DFT results

Hg5Ga6O14 (space group Cmc21) by DFT (r2SCAN) -> total spin moment per formula unit 0.00 μB
Mg3NiS4 (space group R-3m, #166) by DFT (r2SCAN) (remark: the magnetic order is undecided) -> net magnetic moment 2.0 μB per formula unit